First-principles data

Li₂AuTl (F-43m, no. 216) / r2SCAN / states at Fermi level with spin-orbit coupling 0.30 per eV per atom
NiIr2Pt (Pmm2) / r2SCAN / states at Fermi level with spin-orbit coupling 1.12 per eV per atom / cohesive energy with spin-orbit coupling 5.62 eV/atom
TiTaMo₂ (P4/mmm, no. 123) / r2SCAN / states at Fermi level with spin-orbit coupling 1.36 per eV per atom
YAu₂Al₂ (I4/mmm, no. 139) / r2SCAN / states at Fermi level with spin-orbit coupling 0.46 per eV per atom
Ir₈PdZnB₆ (Pmmm, no. 47) / r2SCAN / states at Fermi level with spin-orbit coupling 0.40 per eV per atom
Ti₄Pd₄Au (I4/mmm, no. 139) / r2SCAN / states at Fermi level with spin-orbit coupling 0.90 per eV per atom
Pd₄AgSb (C2/m, no. 12) / r2SCAN / states at Fermi level with spin-orbit coupling 0.41 per eV per atom
Mn₃Rh₂Te₈ (C2/m, no. 12) / r2SCAN+rVV10 / states at Fermi level with spin-orbit coupling 0.32 per eV per atom
Np₂Sb (P6₃/mmc, no. 194) / r2SCAN / states at Fermi level with spin-orbit coupling 1.93 per eV per atom
Ba₂Ag₄GaSn₃ (P-4m2, no. 115) / r2SCAN / states at Fermi level with spin-orbit coupling 0.47 per eV per atom
Sr₂NiIrAl₄ (Amm2, no. 38) / r2SCAN / states at Fermi level with spin-orbit coupling 0.48 per eV per atom
MnPt3Cu (Cmcm) / r2SCAN / states at Fermi level with spin-orbit coupling 0.49 per eV per atom / cohesive energy with spin-orbit coupling 4.90 eV/atom
BaPdSn₂Ge (I4mm, no. 107) / r2SCAN / states at Fermi level with spin-orbit coupling 0.32 per eV per atom
CrMnCuAu (I-4m2, no. 119) / r2SCAN / states at Fermi level with spin-orbit coupling 0.42 per eV per atom
NiIrZn (I4mm, no. 107) / r2SCAN / states at Fermi level with spin-orbit coupling 0.69 per eV per atom / cohesive energy with spin-orbit coupling 4.24 eV/atom
TaRuB (Pmma, no. 51) / r2SCAN / states at Fermi level with spin-orbit coupling 0.54 per eV per atom / cohesive energy with spin-orbit coupling 7.27 eV/atom
ScZrIrCu (F-43m) / r2SCAN / states at Fermi level with spin-orbit coupling 0.72 per eV per atom / cohesive energy with spin-orbit coupling 5.63 eV/atom
Hf₆RuZn₅ (Cmmm, no. 65) / r2SCAN / states at Fermi level with spin-orbit coupling 0.18 per eV per atom / cohesive energy with spin-orbit coupling 4.46 eV/atom
Sr₂NiIr₂ (Immm, no. 71) / r2SCAN / states at Fermi level with spin-orbit coupling 0.47 per eV per atom
IrHgIn3 (Pm-3m) / r2SCAN / states at Fermi level with spin-orbit coupling 0.23 per eV per atom
Th₂MgRuTl (P2₁/m, no. 11) / r2SCAN / states at Fermi level with spin-orbit coupling 0.58 per eV per atom
PtUSe4 (P2/m) / r2SCAN+rVV10 / states at Fermi level with spin-orbit coupling 0.44 per eV per atom
AgTeBr₄ (Cccm, no. 66) / r2SCAN+rVV10 / states at Fermi level with spin-orbit coupling 0.16 per eV per atom
NaOs₂O₂Cl₆ (Immm, no. 71) / r2SCAN+rVV10 / states at Fermi level with spin-orbit coupling 0.33 per eV per atom / cohesive energy with spin-orbit coupling 3.93 eV/atom